DFT results

formula & space group & theory & result \\
\hline
Zr2NbSiN2 & Cm & PET-MAD-S 1.6 (machine-learned potential) & volume of the unit cell 368.9 Å³; number of atoms in the cell 24 \\
B$_2$AsP & #26 & PET-MAD-S 1.6 (machine-learned potential) & volume of the unit cell (8 atoms) 101.2 Å³ \\
CdYAsSe & R3m & LDA & volume of the unit cell (hexagonal axes, 12 atoms) 353.2 Å³ \\
Cu$_3$NiTeSe$_3$ & #160 & r²SCAN & volume of the unit cell (hexagonal axes, 24 atoms) 509.1 Å³; volume per atom 21.21 Å³ \\
WPt$_5$ & #123 & TM & volume of the unit cell 90.69 Å³; number of atoms in the cell 6 \\
Cs$_3$MnI$_5$ & #140 & r2SCAN+U+rVV10 & volume of the unit cell (Z = 4) 1666 Å³; volume per atom 46.29 Å³ \\
Nb2MoO8 & P1 & LDA & volume of the unit cell 150.1 Å³; number of atoms in the cell 11 \\
NaVSe$_2$ & #166 & PBE & volume of the unit cell (hexagonal axes, 12 atoms) 254.5 Å³ \\
HgZn$_4$STe$_4$ & #160 & Stillinger-Weber (force field) & volume of the unit cell (hexagonal axes, 30 atoms) 820.2 Å³; volume per atom 27.34 Å³ \\
ScAgTi2O6 & I-42m & r²SCAN & volume of the unit cell 216.4 Å³; number of atoms in the cell 20 \\
Sr$_2$Pb$_2$Ti$_3$O$_{10}$ & #42 & r²SCAN & volume of the unit cell 885.4 Å³; number of atoms in the cell 68 \\
Bi$_2$Te$_3$ & #163 & optB86b-vdW & volume of the unit cell 2552 Å³; number of formula units Z 14; volume per atom 36.46 Å³ \\